DFT results

At the HSE06 + SOC level, electron transport in GaMgO4Rh in Imma, #74 shows a Seebeck coefficient at 900 K (doping 1e+18 per cm³) of -589 μV/K, a Seebeck coefficient at 900 K (doping 1e+19 per cm³) of -394 μV/K, a Seebeck coefficient at 900 K (doping 1e+20 per cm³) of -219 μV/K and a Seebeck coefficient at 900 K (doping 1e+21 per cm³) of -124 μV/K.
At the r2SCAN with HSE06's shift level, melt-quenched amorphous Ge39Se28Te33 (remark: a learned potential made the glass; this method failed a lab check: Tauc gap, between like materials) shows a calculated Tauc gap of 0.800 eV.
According to r2SCAN+rVV10 and r2SCAN, Mg2Sb2Sr in P-3m1, #164 has an electron Frohlich coupling of 0.704, an electron polaron binding of 17 meV, an electron polaron mass of 0.37 m_e, a hole Frohlich coupling of 0.696, a hole polaron binding of 17 meV and a hole polaron mass of 0.52 m_e.
According to r2SCAN+U, BaSr2Cr2O8 in C2 has a magnetisation of 0.13 T.
According to r2SCAN, Ca4IrPd in C2/c, #15 has a width of hyperbolic range of 0.00 eV and a mean interband ε2 from 800 to 2500 nm of 32.
According to r2SCAN+rVV10 shifted to the HSE06 gap, Cl6InPbTl in P312, #149 has a refractive index at long wavelengths of 1.89, an electronic permittivity of 3.57, a refractive index at 589 nm of 1.94, a birefringence at long wavelengths of 0.041, a birefringence at 589 nm of 0.045 and a Abbe number of 23.
According to mBEEF, Zr2NiAu3 in P4mm has a density of states within about 0.2 eV of the Fermi level of 0.332 states/eV per atom.
According to r2SCAN, SrYMg2 in P4/mmm has a plasma frequency of 3.20 eV, a rms Fermi velocity of 3.87 ×10⁵ m/s, a resistivity times mean free path of 20.2 ×10⁻¹⁶ Ω m², a lowest plasma frequency of 2.85 eV, a highest plasma frequency of 3.80 eV and a resistivity times mean free path along best axis of 15.3 ×10⁻¹⁶ Ω m².
According to r2SCAN + SOC, AuI3Rb in C2/m, #12 (remark: The undoped crystal's own electrons and holes change the coefficient by 10 μV/K or more up to 10¹⁹ per cm³ at 600 K and up to 10²⁰ at 900 K, and the second set's often at heavier doping and lower temperature too. Those values, of which some even have their sign reversed, hang on the gap, and on giving electrons and holes the same relaxation time. r2SCAN usually makes a gap too narrow. HSE06 gives these bands a gap of 0.79 eV) has a undoped conductivity over relaxation time (300 K) of 0.00029 ×10¹⁸ per Ω m s, a undoped conductivity over relaxation time (600 K) of 0.095 ×10¹⁸ per Ω m s and a undoped conductivity over relaxation time (900 K) of 0.79 ×10¹⁸ per Ω m s.
According to HSE06, a (001)-oriented surface of ordered Mg0.25Hg0.75Se in I-42m, #121 (terminated by half a plane of Hg, with 2 Se beneath, from the bulk band edges) has a surface ionization energy of 5.89 eV.
At the r2SCAN level, GaP3Se4Y8 in R-3m, #166 shows a colour CIELAB (L*) of 55, a colour CIELAB (a*) of 6, a colour CIELAB (b*) of -10 and a colour CIELAB (C*) of 12.
At the r2SCAN level, Ti3V3Pt2 in R32 shows a plasma frequency of 2.06 eV, a rms Fermi velocity of 1.83 ×10⁵ m/s, a resistivity times mean free path of 22.8 ×10⁻¹⁶ Ω m², a lowest plasma frequency of 2.03 eV, a highest plasma frequency of 2.08 eV and a resistivity times mean free path along best axis of 22.4 ×10⁻¹⁶ Ω m².
According to r2SCAN+rVV10, cubic Cu3TaSe4(110) deposited on cubic InP(110) has a shortest distance across of 2.19 Å.
At the PBE0 level, Hf on Zr's site next to Mg on Zr's site in monoclinic ZrO2 in P21/c shows a transition level above valence band (0/-2) of 1.73 eV.
At the r2SCAN+U level, FeO4Sb in I-4m2, #119 shows a shear modulus of 66.9 GPa, a Young's modulus of 177 GPa, a Poisson ratio of 0.32, a density of 5.39 g/cm³, a hydrostatic bulk modulus of 162 GPa and a universal anisotropy index of 0.94. As measured, FeO4Sb (rutile, P42/mnm) has a density of 6 g/cm³ (powder).
At the r2SCAN level, AsAuSi in R3m, #160 shows a distance to the next valence band of 0.00 eV.
According to r2SCAN, monoclinic BaMo2O9Te (remark: signs depend on the cell's orientation) has an electrons' part of the Pockels coefficient (r12) of 0.25 pm/V, an electrons' part of the Pockels coefficient (r32) of 0.68 pm/V, an electrons' part of the Pockels coefficient (r22) of 0.71 pm/V, an electrons' part of the Pockels coefficient (r61) of 0.23 pm/V, an electrons' part of the Pockels coefficient (r52) of -0.45 pm/V and an electrons' part of the Pockels coefficient (r43) of 0.59 pm/V.
According to PBEsol, barium replacing strontium (Ba_Sr) in Rh2Sr3Zn in R-3c, #167 (substitution level 1/12) has a substitution energy of -0.02 eV.
According to HSEsol, HfMgO6Y2 in R-3, #148 has a calculated band gap of 6.15 eV.
According to r2SCAN with HSE06 band edges, AlGaN2(0001) with a ReO3 overlayer (remark: this method failed its lab check) has an electron barrier of 1.22 eV and a hole barrier of 2.96 eV.
At the r2SCAN level, KMo3S3 in P63/m, #176 shows an interband ε2 (3 eV) of 15 and an interband ε2 (5 eV) of 8.2.
At the r2SCAN+rVV10 with HSE06 band edges level, P-4m2 AlGaAs2(112) [zincblende (110)] on P-4m2 Ga2AsP(100) [zincblende (110)], fit 2 (remark: not checked against measurements) shows a valence offset (film less substrate) of -0.05 eV and a conduction offset (film less substrate) of -0.06 eV.
According to r2SCAN, C2InTeZr4 in P-6m2, #187 (remark: metallic, and in good metals electrons carry most of the heat) has a bulk over shear modulus of 1.44, a longitudinal sound speed of 5.95 km/s, a transverse sound speed of 3.57 km/s, a mean sound speed of 3.95 km/s, a Debye temperature of 446 K and a minimum lattice thermal conductivity of 1.0 W/(m K).
At the HSE06 + SOC level, electrons in SrZnSbF in P4/nmm shows a Seebeck coefficient at 600 K (doping 1e+18 per cm³) of -253 μV/K, a Seebeck coefficient at 600 K (doping 1e+19 per cm³) of -252 μV/K and a Seebeck coefficient at 600 K (doping 1e+20 per cm³) of -78 μV/K.